Calculated properties

Mg₂Ir₅SiB₂ [P4/mbm] by HSE06 + spin-orbit coupling → undoped Seebeck coefficient at 300 K 4 μV/K, undoped Seebeck coefficient at 600 K 7 μV/K, undoped Seebeck coefficient at 900 K 10 μV/K